Calculated properties

At the r2SCAN+rVV10 level, orthorhombic AgLaSrSe$_{2}$S in Cmcm shows a bulk/shear modulus ratio of 2.10, a speed of sound (longitudinal) of 3.89 km/s, a transverse sound velocity of 2.10 km/s, a mean sound velocity v$_{m}$ of 2.34 km/s, a T$_{D}$ of 235 K and a minimum lattice contribution to the thermal conductivity of 0.51 W/mK.

According to r2SCAN, trigonal NbAl$_{3}$Sr$_{3}$Si$_{2}$O$_{14}$ in P321 has a per-axis rms displacement of Sr atoms from equilibrium at 298 K of 0.083 Å, a per-axis rms displacement of Al atoms from equilibrium at 298 K of 0.071 Å, a per-axis rms displacement of Nb atoms from equilibrium at 298 K of 0.066 Å, a per-axis rms displacement of Si atoms from equilibrium at 298 K of 0.069 Å and a per-axis rms displacement of O atoms from equilibrium at 298 K of 0.091 Å.

At the HSE06 level, trigonal Zn$_{2}$MgS$_{3}$ in P3m1 shows a calculated minimum direct energy gap of 3.425 eV.

According to RS-DDH, tetragonal AlBN$_{2}$ in P$\bar{4}$m2 has a calculated minimum direct energy gap of 4.809 eV.